{"formula": "Na2Ni3Cl8", "sg": "R-3m", "xc": "r2SCAN+U", "mean Ni spin magnetic moment including the spin polarization it induces [Bohr magnetons]": 2}